Computed values

We ran SCAN on Ge3PbSi3Sn (Pm) and found that its volume of the conventional unit cell is 201.1 Å³ and its number of formula units Z is 1. When Hf2KLaO6 (P4/mmm) is calculated with PW91, the volume of the conventional unit cell is 141.4 Å³ and the number of atoms in the cell is 10. When PtSi4TiZr2 (Pm) is calculated with r2SCAN, the volume of the conventional unit cell is 135.3 Å³, the number of atoms in the cell is 8 and the volume per atom is 16.91 Å³. When phenacite-type Ge3N4 is calculated with r2SCAN, the volume of the conventional unit cell is 172.6 Å³ and the number of atoms in the cell is 14. We ran PBE on rocksalt CaS and found that its volume of the conventional unit cell is 186.1 Å³ and its number of formula units Z is 4. We ran r2SCAN+rVV10 on Mg3STe2 (P3m1) and found that its volume of the conventional unit cell is 176.6 Å³ and its number of formula units Z is 1. We ran r2SCAN on F5Fr3Li2 (Fmm2) and found that its volume of the conventional unit cell is 823.2 Å³ and its number of formula units Z is 4. We ran PBE on CoCu (Cmmm) and found that its volume of the conventional unit cell (Z = 2) is 46.50 Å³. When Ag2BeSe2SnTe2 (C2) is calculated with PBEsol, the volume of the conventional unit cell (16 atoms) is 423.6 Å³. When S3SeSnW (P3m1) is calculated with rev-vdW-DF2, the volume of the conventional unit cell (Z = 1) is 127.7 Å³. We ran LDA on Zn6SeTe5 (P3m1) and found that its volume of the conventional unit cell is 316.9 Å³ and its number of formula units Z is 1. We ran PBE on CSi3V2W3 (P6_3/mcm) and found that its volume of the conventional unit cell is 231.5 Å³ and its number of formula units Z is 2. When Nb4Ga3 (P6/mmm) is calculated with HSE06, the volume of the conventional unit cell (Z = 1) is 114.0 Å³. We ran PBEsol on CdSnZn2O4 (Imm2) and found that its volume of the conventional unit cell (Z = 2) is 254.6 Å³. We ran r2SCAN on AgCuF3 (Pnma) and found that its volume of the conventional unit cell is 249.4 Å³, its number of formula units Z is 4 and its volume per atom is 12.47 Å³. When Nb4NiSi (P4/mcc) is calculated with PBE, the volume of the conventional unit cell is 192.8 Å³ and the number of atoms in the cell is 12.